First-principles data

With rev-vdW-DF2, we obtain for TlCdO2Cl in P-3m1, trigonal a computed excess of a free layer's least direct gap over its band gap of 0.00 eV, a depth of a free layer's highest filled level below the vacuum's of 8.09 eV, a step in the vacuum level across a free layer of 0.00 eV, a computed excess of a free layer's band gap over the crystal's of 0.16 eV and a net moment of a free layer of 0 μB per nm².